First-principles data

DFT-r2SCAN run on Ni3Sn-type Mn3Sn, isolated Ir solute atom (remark: it replaces Sn; with a chemical potential of -0.16 eV for the replaced atom) finished: heat of solution with respect to the pure elemental solute = -1.13 eV
DFT-r2SCAN run on rhombohedral Fe4Co3 in R-3m finished: ρλ figure of merit along the worst transport axis = 10.3 ×10⁻¹⁶ Ω m², transport spin polarization P_t = 72 %
r²SCAN+rVV10 run on tetragonal BaAg4Te3 in P4/mmm finished: bulk modulus B = 49 GPa
r²SCAN+rVV10 run on M'-GdTaO4(001) on an orthorhombic Gd3NbO7(010) substrate finished: W_sep = 1.50 J/m², minimum interfacial distance = 2.12 angstrom, interface dipole (ID) = 0.58 eV
DFT-r2SCAN run on CuNi4S8 in F-43m (remark: the magnetic order is undecided) finished: largest atom-resolved magnetic moment = 0.14 μB, saturation magnetic polarisation J_s = 0.03 T, absolute DOS spin polarization at E_F = 26 %, energy change from FM to the most stable non-FM ordering = 0.0 meV per magnetic atom
DFT-r2SCAN run on monoclinic Ba8RhPtAg2 in P2/m finished: ρλ figure of merit along the worst transport axis = 64.1 ×10⁻¹⁶ Ω m²
r²SCAN+rVV10 shifted to the HSE06 gap run on monoclinic (H3O)Sc(H5O2)F5·2H2O in Pc finished: refractive index along the b axis at 589 nm = 1.41, principal refractive index at 589 nm (axis close to the bc-plane normal) = 1.42, 589 nm refractive index for polarization 8° off the c-axis = 1.43
DFT-HSE06 run on (101)-oriented tetragonal Fe4Rh5Cu surface in P4/mmm, thickness t = 11.7 Å finished: magnetic moment = 1.92 μB/atom
DFT-r2SCAN run on monoclinic Gd2OS2 in P21/c finished: Gd 5d orbital occupancy per atom = 1.6, DOS-weighted average of E − E_VBM over occupied Gd 5d states = -3.13 eV, Gd 4f orbital occupancy per atom = 7.1, DOS-weighted average of E − E_VBM over occupied Gd 4f states = -3.80 eV, O 2p orbital occupancy per atom = 4.8, DOS-weighted average of E − E_VBM over occupied O 2p states = -3.01 eV
DFT-r2SCAN run on tetragonal YCo4Si2 in P42/mnm finished: Y-site V_zz = 2.36 ×10²¹ V/m², η_Q(Y) = 0.23, Co-site V_zz = 2.08 ×10²¹ V/m², η_Q(Co) = 0.27, abs(C_Q) for Co = 21.1 MHz, highest Co NQR frequency = 4.48 MHz
r²SCAN+U run on rhombohedral MgMn(CO3)2 in R-3 finished: magnetic moment = 0.00 μB/atom
DFT-r2SCAN run on Na2Se2O7 in P-1 finished: highest principal lattice thermal conductivity (LTC) at 300 K from an r2SCAN phonon BTE calculation = 1.16 W/m·K